DFT results

B8 Co1 Fe6 Ni1 (Pm) | MACE-MPA-0 (machine-learned potential) | cell volume: 124.7 Å³ | number of atoms in the cell: 16
Ti2Cr2C3N (R-3m) | r2SCAN+rVV10 | unit-cell volume (hexagonal axes): 215.3 Å³ | number of atoms in the cell: 24
Cd3 Mg1 S3 Se2 Zn1 (Cm) | r2SCAN meta-GGA | cell volume V (20 atoms): 497.6 Å³
YZnAl (P63/mmc) | SG4 | unit cell volume: 120.7 Å³ | number of formula units Z: 2
Pb4C3Ge (P-4m2) | GGA-PBEsol | unit-cell volume (Z = 1): 171.7 Å³ | volume per atom: 21.47 Å³
Cu4In (Imma) | PET-OMat-S (machine-learned potential) | cell volume V (Z = 4): 277.0 Å³ | volume per atom: 13.85 Å³
Li1 N2 U1 (I41/amd) | r2SCAN meta-GGA | cell volume V: 213.9 Å³ | number of formula units Z: 4
moly disulfide (R-3m) | PBE+D3(BJ) | volume of the conventional unit cell (hexagonal axes, Z = 3): 151.6 Å³ | volume per atom: 16.85 Å³
Cs2BaV4O12 (P4/mmm) | PBE+U | conventional cell volume (Z = 1): 386.7 Å³ | volume per atom: 20.35 Å³
low-temperature orthorhombic sodium cyanide (Pmmn) | PET-OMat-S (machine-learned potential) | unit cell volume: 99.96 Å³ | number of atoms in the cell: 6 | volume per atom: 16.66 Å³
Mn1 O3 Po1 (Pnma) | r2SCAN+U | volume of the conventional unit cell: 262.4 Å³ | number of atoms in the cell: 20
Au1 Ga2 Pd9 (P4/mmm) | r2SCAN meta-GGA | unit cell volume (12 atoms): 179.3 Å³
Cs1 Sb1 Se2 (P21/c) | r2SCAN+rVV10 | volume of the conventional unit cell (16 atoms): 602.2 Å³
C2 Lu1 Ni1 (Amm2) | MS2 | cell volume: 90.96 Å³ | number of formula units Z: 2
sodium azide (R-3m) | HSE06 hybrid DFT | cell volume (hexagonal axes): 178.4 Å³ | number of formula units Z: 3
dimagnesium plumbide (Fm-3m) | GGA-PBEsol | unit cell volume: 318.3 Å³ | number of formula units Z: 4
Al1 N2 Sc1 (Pmm2) | r2SCAN meta-GGA | unit cell volume: 118.9 Å³ | number of formula units Z: 3
As1 Pd1 Rh1 (P4/nmm) | r2SCAN meta-GGA | unit cell volume: 93.24 Å³ | number of atoms in the cell: 6
C2 Mo3 N2 Ti1 (P-3m1) | MACE-MPA-0 (machine-learned potential) | unit cell volume: 82.82 Å³ | number of atoms in the cell: 8
Cl5 F1 (Cm) | r2SCAN+rVV10 | unit cell volume (12 atoms): 312.0 Å³
Al4 Ni1 Ru1 (R-3m) | GGA-PBEsol | unit cell volume (hexagonal axes, 18 atoms): 283.8 Å³
Ir1 Ru1 W2 (C2/m) | r2SCAN meta-GGA | volume of the conventional unit cell: 238.0 Å³ | number of formula units Z: 4
cobalt metal (Fd-3m) | CHGNet 0.3.0 (machine-learned potential) | unit-cell volume (24 atoms): 274.0 Å³
Nb5 Sc1 Ta3 (Imm2) | GGA-PBEsol | unit cell volume (18 atoms): 324.3 Å³
As1 Fe1 O7 S1 (P-3) | r2SCAN+U+rVV10 | conventional cell volume: 222.8 Å³ | number of atoms in the cell: 20 | volume per atom: 11.14 Å³
Cd2 Mg1 Te3 (Cc) | HSEsol | conventional cell volume: 808.1 Å³ | number of atoms in the cell: 24
Li2 Mn3 O8 Sb1 (C2/m) | r2SCAN+U | unit cell volume (28 atoms): 307.2 Å³
Ag1 In1 Sn2 (P4/mmm) | GGA-PBEsol | unit cell volume: 94.28 Å³ | number of atoms in the cell: 4 | volume per atom: 23.57 Å³
Co2 Ni1 Pt1 (P3m1) | EAM (force field) | cell volume V: 48.01 Å³ | number of atoms in the cell: 4
NiCu4 (I4/m) | r2SCAN+rVV10 | volume of the conventional unit cell (Z = 2): 110.5 Å³
Pd3 Zn1 (I4/mmm) | r2SCAN meta-GGA | unit cell volume: 116.3 Å³ | number of atoms in the cell: 8
Pt3IrSi2 (P-4m2) | HSE06 hybrid DFT | cell volume (Z = 1): 89.96 Å³ | volume per atom: 14.99 Å³